Formula, Space group, Functional, Result
barium gold germanide (Ba₈Au₂Ge), "Cm, no. 8", DFT-r2SCAN, minimum Ba–Au interatomic distance 3.24 Å; minimum Ba–Ge interatomic distance 3.30 Å
copper scandium sulfide (CuSc₅S₈), "F4̄3m, no. 216", DFT-r2SCAN, minimum Cu–S interatomic distance 2.35 Å; minimum Sc–S interatomic distance 2.44 Å